Simulation summary

Formula  Symmetry  Case  Method  Remark  Result
Fe3Al2  Fdd2  -2.4% biaxial strain in the (010) plane, other dimensions held  PBEsol+DMFT  -  max. long-lived d moment (PM state) 1.058 μB; largest instantaneous d-shell magnetic moment 1.987 μB; mass enhancement factor 2.413
Si0.72Ca0.28O1.32N0.27 glass  -  -  r2SCAN+rVV10  a learned potential made the glass  electronic contribution to the dielectric constant 2.70; zero-frequency dielectric constant 7.60
BaNa2S2  P-3m1, No. 164  -  r2SCAN+rVV10 shifted to the HSE06 gap  -  direct absorption edge (α = 1 μm⁻¹) 4.09 eV; calculated absorption threshold measured from the band-gap energy 0.02 eV; direct absorption edge (α = 10 μm⁻¹) 4.29 eV; α_direct at λ = 589 nm 0.00 per μm; ideal solar cell efficiency η (thickness L = 0.5 μm, direct absorption) 0.0 %
SeS2  P1, No. 1  -  GW (G₀W₀@r2SCAN)  -  calculated Eg 2.92 eV
SrRh6Se8  R-3  -  r²SCAN  -  real part of the dielectric constant at a wavelength of 633 nm 4.7; imaginary dielectric function ε2(633 nm) 18
O71.43Ta28.57 glass  -  Ge_Ta defect, mean over sites, Fermi level at the valence band's top, against Ge and bcc Ta  r²SCAN  the same calculation in HSE06 failed its lab check; a learned potential made the glass  E_f (q = 0) 6.62 eV; E_f (q = -1) 7.07 eV; E_f (q = -2) 10.88 eV; E_f (q = -3) 13.42 eV
Sb3Te  Pmm2  -  r2SCAN+rVV10  -  ΔEf 0.03 eV/atom
Co3MoNb2Ti2  P4/mmm, No. 123  (4,4) superlattice  PET-OMat-S (machine-learned potential)  -  V/N 14.6 Å³/atom